With r²SCAN, we obtain for SnRu2Pa2 [Cmmm] a volume of the unit cell (Z = 2) of 217.3 Å³ and a volume per atom of 21.73 Å³.
With EAM (force field), we obtain for Ni2CuTi5 [I4/mmm] a volume of the unit cell (Z = 2) of 244.7 Å³ and a volume per atom of 15.30 Å³.
With EAM (force field), we obtain for Au2Pd3Pt [P4/mmm] a volume of the unit cell of 92.78 Å³, a number of atoms in the cell of 6 and a volume per atom of 15.46 Å³.
Calculations on Ni5Sb [P-62m] with r²SCAN yield a volume of the unit cell of 70.98 Å³ and a number of atoms in the cell of 6.
Calculations on Ru4Y3Sb [C2/m] with r²SCAN yield a volume of the unit cell (Z = 2) of 297.4 Å³ and a volume per atom of 18.59 Å³.
Calculations on VMgO3 [Cmcm] with HISS yield a volume of the unit cell (Z = 4) of 274.0 Å³.
With r²SCAN, we obtain for wurtzite AlSb a volume of the unit cell of 117.8 Å³ and a number of atoms in the cell of 4.
With r²SCAN, we obtain for Al2Cu2La [I4/mmm] a volume of the unit cell of 186.4 Å³, a number of atoms in the cell of 10 and a volume per atom of 18.64 Å³.
With HSE06, we obtain for DyNbO4 [I41/a] a volume of the unit cell (24 atoms) of 295.2 Å³.
Calculations on Zr4Pb2C3 [R-3m] with r²SCAN yield a volume of the unit cell (hexagonal axes, 27 atoms) of 475.5 Å³.
Calculations on CdZn3TeSe3 [R3m] with r2SCAN+rVV10 yield a volume of the unit cell (hexagonal axes) of 605.8 Å³, a number of formula units Z of 3 and a volume per atom of 25.24 Å³.
Calculations on CuPb2 [Fm-3m] with HISS yield a volume of the unit cell (Z = 4) of 301.5 Å³.
With r²SCAN, we obtain for Ir5Ta4 [Immm] a volume of the unit cell of 284.4 Å³ and a number of formula units Z of 2.
With rVV10, we obtain for Bi5Ti3Cs [P6/mmm] a volume of the unit cell of 280.7 Å³, a number of formula units Z of 1 and a volume per atom of 31.19 Å³.
With r2SCAN+rVV10, we obtain for CdBiO2Cl [P21/m] a volume of the unit cell of 185.3 Å³, a number of atoms in the cell of 10 and a volume per atom of 18.53 Å³.
With PBE, we obtain for MoTiC [P3m1] a volume of the unit cell (3 atoms) of 37.92 Å³ and a volume per atom of 12.64 Å³.
With vdW-DF2, we obtain for Ni6In2Sn3Sb [Pmm2] a volume of the unit cell of 234.3 Å³ and a number of formula units Z of 1.
Calculations on Ga4CdZnO8 [C2/m] with MACE-MPA-0 (machine-learned potential) yield a volume of the unit cell of 316.5 Å³ and a number of formula units Z of 2.
With PET-OMat-S (machine-learned potential), we obtain for CuPdHfSi2 [I-4m2] a volume of the unit cell of 150.1 Å³, a number of atoms in the cell of 10 and a volume per atom of 15.01 Å³.
Calculations on ordered Ba0.5Sr0.5PtP [P-3m1] with PBE yield a volume of the unit cell (6 atoms) of 142.4 Å³.
With r²SCAN, we obtain for Nb2Ru [P-3m1] a volume of the unit cell of 98.15 Å³ and a number of atoms in the cell of 6.
With r2SCAN+rVV10, we obtain for Zn3Sb2As4 [C2/c] a volume of the unit cell (144 atoms) of 3696 Å³.
Calculations on Ga2PdEr [Cmcm] with r²SCAN yield a volume of the unit cell of 286.7 Å³, a number of formula units Z of 4 and a volume per atom of 17.92 Å³.
Calculations on Bi4Pd4Hf3 [I-42m] with r²SCAN yield a volume of the unit cell of 528.7 Å³ and a number of atoms in the cell of 22.